Computed values

I4/mmm In(101) on P42/mnm TiO2(110) by r²SCAN+rVV10 with HSE06 band edges (remark: this method failed a lab check: a barrier's change between two metals on one substrate) -> φ_Bn 0.419 eV, φ_Bp 2.96 eV
ZnCdSe2 (P-4m2, tetragonal) by r²SCAN+rVV10 -> single-axis rms displacement u_rms (Cd, 298 K) 0.135 angstrom, single-axis rms displacement u_rms (Zn, 298 K) 0.127 angstrom, single-axis rms displacement u_rms (Se, 298 K) 0.114 angstrom
Zn4CuMg8 (I4/m, tetragonal) by DFT-r2SCAN -> density of states at the Fermi level 0.33 per eV per atom
interface of Zn0.3125Cd0.6875Te with Hg0.25Zn0.25Cd0.5Te on a (001) Zn0.375Cd0.625Te substrate by HSE06 + SOC -> CBM of Hg0.25Zn0.25Cd0.5Te relative to Zn0.3125Cd0.6875Te -0.302 eV, VBM of Zn0.3125Cd0.6875Te relative to Hg0.25Zn0.25Cd0.5Te -0.160 eV, calculated band gap of Zn0.3125Cd0.6875Te 1.40 eV, calculated band gap of Hg0.25Zn0.25Cd0.5Te 0.942 eV
Zn5O4F2 (Pmn21, orthorhombic) by DFT-r2SCAN -> cell volume per atom 12 A^3/atom
Al6Ga2Mn (P-62c, hexagonal) by DFT-HSE06 (remark: doubtful: it includes the strain energy of another functional's geometry) -> total energy minus that of the P-62m configuration in which 0% of pairs are unlike 94.25 meV atom⁻¹
monoclinic Sr2B2O5(001) with a C-type Gd2O3(110) overlayer by r²SCAN+rVV10 -> work of separation per unit area 1.99 J/m^2, shortest film–substrate distance 2.25 angstrom, potential step due to the interface dipole -0.15 eV
Cs3F2Cl (P-3m1, trigonal) by PET-MAD-S 1.6 (machine-learned potential) -> incompressibility 21 GPa
Cu2IrTa (I4/mmm, tetragonal) by DFT-PBEsol -> lowest zone-center optical phonon frequency (negative if imaginary) 132.7 1/cm, phonon contribution to the basal-plane electrical resistivity at room temperature 22.82 micro-ohm cm, ρ_c (phonon-limited, 300 K) 55.50 micro-ohm cm, EPC constant λ 0.698, electronic mean free path ℓ at room temperature 5.485 nm
Rb2GeSi3O9 (P63/m), at 300 K by DFT-r2SCAN -> third-order force as a percentage of the second-order force for classical thermal displacements 14, four-phonon share of heat-carrying phonon scattering in per cent 10, percentage contribution of tunneling to thermal conductivity 12
NiCo2Ge2 (R3m, rhombohedral), at 12 GPa by WC -> density of states N(E) averaged over approximately E_F ± 0.2 eV 0.471 states/eV per atom
interface between Ga(010) and B-terminated VB2(0001) by r²SCAN+rVV10 -> interface separation energy 2.43 J/m^2, effective work of adhesion min(W_sep, 2γ_metal) 2.43 J/m^2, equilibrium interface separation d_eq 1.99 angstrom
CaIrZnGa (C2/m) by DFT-r2SCAN -> Ga 4p orbital occupancy per atom 2.6, centre of gravity of the occupied Ga 4p states with respect to the Fermi energy -3.21 eV
wurtzite beryllium oxide (P63mc, hexagonal), fluorine–fluorine defect pair (F_O–F_O) by DFT-r2SCAN -> lowest energy found at a separation of 3.8 Å relative to the nearest-neighbor pair (charge state +2) -0.23 eV
strontium yttrium tantalate (P21/c, monoclinic) by DFT-r2SCAN -> highest polar longitudinal optical phonon frequency 701 1/cm
SrPbSSe (R3m), on the lattice of BaPbSSe by DFT-HSE06 -> calculated E_g 2.3 eV
Tl2ScGaCl6 (R-3) by DFT-HSE06 -> calculated E_g 3.6 eV
P-421m BaSe3(001) on Pnna GeAsSe(001) by r²SCAN+rVV10 -> work of separation per unit area 0.20 J/m^2, shortest film–substrate distance 3.38 angstrom, potential step due to the interface dipole -0.05 eV
tin disulfide (Pbcn, orthorhombic) by rSCAN -> cell volume per atom 22 A^3/atom
Sn2Rb2O3 (R-3m, rhombohedral) by DFT-r2SCAN -> constant-volume specific heat capacity at 298 K 0.341 J/g·K
Au2SrBaP2 (P-3m1, trigonal) by DFT-HSE06 -> calculated E_g 0.0 eV
chalcopyrite CaGeN2(001) with a CsCl-type TbMg(100) overlayer by r²SCAN+rVV10 -> shortest film–substrate distance 2.22 angstrom, potential step due to the interface dipole 0.168 eV
Ni2ZrCaAs2 (P63/mmc, hexagonal) by DFT-r2SCAN -> SC transition temperature (mu star = 0.10) 0.51 K, SC transition temperature (mu star = 0.16) 0.00 K
KHC3O2 (P21/c), electrons by r²SCAN + SOC (remark: The electrons are so heavy that they may hop rather than move in bands, which the calculation assumes) -> peak relaxation-time-normalized power factor at room temperature 5.5 ×10¹⁰ W/(m K² s), peak relaxation-time-normalized power factor at 600 K 4.3 ×10¹⁰ W/(m K² s), peak relaxation-time-normalized power factor at 900 K 3.2 ×10¹⁰ W/(m K² s)
interface between Cu(111) and Ni2B(101) by r²SCAN+rVV10 -> interface separation energy 3.59 J/m^2, effective work of adhesion min(W_sep, 2γ_metal) 3.59 J/m^2, Young contact angle θ_Y 21 deg, equilibrium interface separation d_eq 1.84 angstrom
IrCs4H6 (R-3c, rhombohedral) by r²SCAN+rVV10 -> avg. Bader charge (Cs) 0.63 e, avg. Bader charge (Ir) 0.10 e, avg. Bader charge (H) -0.44 e
Pt3Ni4Mo (Immm, orthorhombic) by DFT-r2SCAN -> zz component of the Mo electric-field-gradient tensor in its principal axis system -1.86 ×10²¹ V/m², absolute value of the nuclear quadrupole coupling constant of molybdenum 0.992 MHz, maximum molybdenum nuclear quadrupole resonance (NQR) frequency 0.272 MHz
film of orthorhombic YSi(010) on half-Heusler TaRuSb(110) by r²SCAN+rVV10 with HSE06 band edges (remark: this method failed a lab check: a barrier's change between two metals on one substrate) -> φ_Bn 0.789 eV, φ_Bp 0.458 eV
Rh3YP (I4mm, tetragonal) by DFT-r2SCAN -> (ρλ)_max (worst transport axis) 18.0 ×10⁻¹⁶ Ω m²
chalcopyrite AgAlSe2 (I-42d), Se 3d core level, reference: 2H-NbSe2, in space group 194 by DFT-r2SCAN -> binding energy with respect to the top of the valence band 53.65 eV, binding energy shift ΔE_B 0.55 eV, ΔBE (initial-state contribution) -0.32 eV, final-state contribution to the core-level shift 0.87 eV
SrAu5Ga (I-4m2) by DFT-r2SCAN -> density of states at the Fermi level 0.31 per eV per atom
bismuth diselenide (C2/m, monoclinic), mobile holes (h⁺) by r²SCAN + SOC (remark: The undoped crystal's own electrons and holes change the coefficient by 10 μV/K or more up to 10¹⁹ per cm³ at 600 K and up to 10²⁰ at 900 K, and the second set's often at heavier doping and lower temperature too. Those values, of which some even have their sign reversed, hang on the gap, and on giving electrons and holes the same relaxation time. r2SCAN usually makes a gap too narrow. HSE06 gives these bands a gap of 0.45 eV) -> peak relaxation-time-normalized power factor at room temperature 20 ×10¹⁰ W/(m K² s), peak relaxation-time-normalized power factor at 600 K 43 ×10¹⁰ W/(m K² s), peak relaxation-time-normalized power factor at 900 K 66 ×10¹⁰ W/(m K² s)